{"compound": "3R-WSe2", "space_group": "R3m", "method": "MACE-MPA-0+D3(BJ) (machine-learned potential)", "unit-cell volume (hexagonal axes) [Å³]": 183.4, "number of atoms in the cell": 9}
{"compound": "NiCo3SiGe", "space_group": "Pm", "method": "GGA-PBEsol", "unit-cell volume (Z = 2) [Å³]": 129.3}
{"compound": "AlB5P6", "space_group": "Amm2", "method": "GFN1-xTB (tight binding)", "unit-cell volume [Å³]": 422.3, "number of formula units Z": 2}
{"compound": "TiMoN", "space_group": "P3m1", "method": "SevenNet-l3i5 (machine-learned potential)", "unit-cell volume (3 atoms) [Å³]": 36.15}
{"compound": "AgSbS3", "space_group": "Cmcm", "method": "r²SCAN", "unit-cell volume (20 atoms) [Å³]": 445.7}
{"compound": "ordered Ba0.5Sr0.5Al2O4", "space_group": "P-31m", "method": "r²SCAN", "unit-cell volume (14 atoms) [Å³]": 190.3}
{"compound": "Fe4GeAs3", "space_group": "Pm", "method": "r²SCAN", "unit-cell volume [Å³]": 112.5, "number of atoms in the cell": 8}
{"compound": "Bi2GaInS2", "space_group": "Cm", "method": "BEEF-vdW", "unit-cell volume [Å³]": 382.2, "number of formula units Z": 2}
{"compound": "La4SbSe2S", "space_group": "Fmmm", "method": "PET-MAD-S 1.6 (machine-learned potential)", "unit-cell volume (Z = 8) [Å³]": 1873}
{"compound": "La2TaAsO8", "space_group": "Cm", "method": "GGA-PBEsol", "unit-cell volume (Z = 2) [Å³]": 304.5}
{"compound": "In2PtPd", "space_group": "Fm-3m", "method": "r²SCAN+rVV10", "unit-cell volume [Å³]": 277.0, "number of atoms in the cell": 16}
{"compound": "NaCaO2", "space_group": "P4/mmm", "method": "SevenNet-0 (machine-learned potential)", "unit-cell volume (4 atoms) [Å³]": 55.87}
{"compound": "sudburyite (palladium antimonide)", "method": "SevenNet-0 (machine-learned potential)", "unit-cell volume (4 atoms) [Å³]": 84.38}
{"compound": "AlGaYN3", "space_group": "P21", "method": "rev-vdW-DF2", "unit-cell volume [Å³]": 156.6, "number of formula units Z": 2, "volume per atom [Å³]": 13.05}
{"compound": "Ge3Te", "space_group": "P4/mmm", "method": "GGA-PBEsol", "unit-cell volume (Z = 1) [Å³]": 89.09}
{"compound": "Rh2MgSrN2", "space_group": "P4/mmm", "method": "HSE", "unit-cell volume [Å³]": 97.73, "number of formula units Z": 1}